r2SCAN run on La3Al2Ge4 [C2/m] finished: cell volume (Z = 2) = 418.8 Å³
r2SCAN+SOC run on monoclinic Au8NbPt2Ta [No. 12] finished: unit cell volume = 407.0 Å³, number of formula units Z = 2
r2SCAN run on tetragonal As4BaCsFe4 [No. 123] finished: cell volume V (Z = 1) = 229.2 Å³
PBEsol run on trigonal CaI6RbV [No. 149] finished: unit cell volume = 394.1 Å³, number of formula units Z = 1
r2SCAN run on orthorhombic CaS4Zn3 [No. 31] finished: unit cell volume = 659.8 Å³, number of formula units Z = 4
optB86b-vdW run on rhombohedral MoSTe [No. 160] finished: unit cell volume (hexagonal axes) = 189.1 Å³, number of formula units Z = 3, volume per atom = 21.02 Å³
r2SCAN run on monoclinic ErFe3N4 [No. 4] finished: unit cell volume = 196.0 Å³, number of atoms in the cell = 16, volume per atom = 12.25 Å³
PET-OMAD-S (machine-learned potential) run on orthorhombic magnesium silicon nitride finished: volume of the conventional unit cell = 170.8 Å³, number of atoms in the cell = 16
SevenNet-0 (machine-learned potential) run on orthorhombic BiO3Sb [No. 33] finished: unit cell volume (Z = 4) = 368.7 Å³
Stillinger-Weber (force field) run on tetragonal ordered Cd0.5Zn0.5S [No. 115] finished: unit cell volume = 88.62 Å³, number of atoms in the cell = 4, volume per atom = 22.16 Å³
PBEsol run on monoclinic Bi2CaSn2 [No. 11] finished: volume of the unit cell = 285.2 Å³, number of formula units Z = 2, volume per atom = 28.52 Å³
r2SCAN run on Ti3NbGe2 [P63/mcm] finished: unit cell volume = 194.0 Å³, number of atoms in the cell = 12